| formula | space group | theory | result |
|---|---|---|---|
| Co3Os | P-6m2 | r2SCAN meta-GGA | unit cell volume (Z = 1) 47.08 Å³ |
| TlBC$_4$N$_4$ (thallium tetracyanoborate) | I4$_1$/a, #88 | r²SCAN+rVV10 | cell volume 676.0 Å³; number of formula units Z 4 |
| Na$_2$Sr$_{10}$Zn$_{12}$O$_{22}$(O$_2$) | P1, #1 | r2SCAN meta-GGA | unit cell volume 658.1 Å³; number of atoms in the cell 48; volume per atom 13.71 Å³ |
| fluorite cadmium difluoride | - | DFT (PBE) | unit-cell volume 165.6 Å³; number of formula units Z 4 |